At the r²SCAN+rVV10 level, monoclinic La6SbAs3S2 (space group C2/m) shows an elastic modulus c11 of 162 GPa, an elastic modulus c12 of 25.4 GPa, an elastic modulus c13 of 29.8 GPa, an elastic modulus c22 of 127 GPa, an elastic modulus c23 of 66.4 GPa and an elastic modulus c33 of 120 GPa.

At the r²SCAN+rVV10 level, Cs2CuMnS4 (space group Fddd) shows a net magnetic moment μ of 0.2 μB per atom.

At the r2SCAN level, TbScS3 (space group Pnma) shows a Sc–S nearest-neighbor distance of 2.53 Å and a Tb–S nearest-neighbor distance of 2.74 Å.

At the r²SCAN+rVV10 shifted to the HSE06 gap level, orthorhombic IOF3 (space group P2_12_12_1) shows a zero-frequency electronic refractive index of 1.79, an optical dielectric constant of 3.22, a 589 nm refractive index of 1.83, a Δn (long-wavelength limit) of 0.086, a birefringence at 589 nm of 0.095 and a ν_d of 28.